Calculated properties

| Compound | Space group | Method | Result |
|---|---|---|---|
| barium molybdenum oxide Ba2MoO5 | Pnma, #62 | r2SCAN+U | cell volume 489.0 Å³; number of formula units Z 4 |
| FrNiBr3 | P63/mmc | r2SCAN+U+rVV10 | unit cell volume 308.6 Å³; number of formula units Z 2 |
| bismuth oxide Bi2O3 | P213, #198 | r²SCAN | cell volume (Z = 16) 1526 Å³; volume per atom 19.07 Å³ |
| monoclinic Ga2S3 | - | r²SCAN | volume of the conventional unit cell (20 atoms) 437.9 Å³ |
| KOCN | R-3m | r²SCAN | conventional cell volume (hexagonal axes) 474.0 Å³; number of formula units Z 6 |
| Li2ClBr | Amm2, #38 | AM05 | unit-cell volume 165.7 Å³; number of formula units Z 2 |
| tungsten silicide WSi | P213, #198 | r²SCAN | volume of the unit cell 115.0 Å³; number of atoms in the cell 8 |
| intermetallic Zr2TiCo3Cu6 | Fmmm, #69 | r²SCAN | unit cell volume (48 atoms) 621.4 Å³; volume per atom 12.95 Å³ |
| GdScS3 | Pnma | r²SCAN | cell volume (Z = 4) 431.4 Å³ |
| AgSbTeO6 | Imma, #74 | r²SCAN | cell volume V (36 atoms) 527.8 Å³ |
| intermetallic HfTi4Mn | P-1, #2 | PBEsol | unit-cell volume 96.63 Å³; number of formula units Z 1 |
| PdS2O7 | P63/m | vdW-DF-cx | unit cell volume 1226 Å³; number of atoms in the cell 60 |
| Hf2SiAs3 | P-4m2, #115 | r2SCAN+rVV10 | conventional cell volume 107.5 Å³; number of formula units Z 1; volume per atom 17.92 Å³ |
| Ta3Si5C8 | P-4, #81 | LDA | conventional cell volume (Z = 1) 184.9 Å³ |
| intermetallic Ni3ZnGa3 | Ia-3d, #230 | r²SCAN | unit-cell volume (112 atoms) 1452 Å³ |
| chromium iridium phosphide CrIrP | Pnma, #62 | r²SCAN | unit cell volume 164.2 Å³; number of atoms in the cell 12 |
| potassium manganese indium chloride KMn2InCl8 | C2/m, #12 | r2SCAN+U+rVV10 | unit cell volume (24 atoms) 629.8 Å³; volume per atom 26.24 Å³ |
| intermetallic CaPtAl | Pbcm, #57 | PBEsol | unit cell volume (Z = 4) 244.4 Å³ |
| Na4ZnTe2Cl2 | I4/mmm, #139 | SevenNet-l3i5 (machine-learned potential) | cell volume V 498.6 Å³; number of atoms in the cell 18; volume per atom 27.70 Å³ |
| C5H7N5O6 | P-1, #2 | r2SCAN+rVV10 | unit cell volume (Z = 2) 399.7 Å³ |
| V(AsO4)F | Pnma, #62 | r2SCAN+U+rVV10 | conventional cell volume 351.4 Å³; number of formula units Z 4 |
| NiSi2S5 | Pnma, #62 | r2SCAN+rVV10 | volume of the conventional unit cell (32 atoms) 644.2 Å³ |
| columbite-type MgV2O6 | - | r²SCAN | unit cell volume 362.2 Å³; number of formula units Z 4 |
| Mn2O3 | Pbcn | r²SCAN | unit cell volume (Z = 4) 196.6 Å³; volume per atom 9.830 Å³ |